With RPA@r2SCAN, we obtain for ScSO (Cm) (remark: doubtful: the cell and its end members may not have kept one structure) a ScO₂–ScS₂ mixing energy (C2/m endmembers as reference) of 113.3 meV/atom.